Simulation summary

Crystal & Space group & Functional & ρ_calc [g cm⁻³] & Formation energy with respect to competing phases [meV atom⁻¹] & Atomization energy per atom [eV/atom] & Electronic density of states at the Fermi level N(E_F) [per eV per atom] \\
\hline
cubic Mn₂AuGa & #225 & DFT (r2SCAN) & 9.98 & 73 & 3.40 & 0.48 \\
monoclinic NiReO₄ & #13 & DFT (r2SCAN) & 8.21 & 28 & 5.47 & 0.30 \\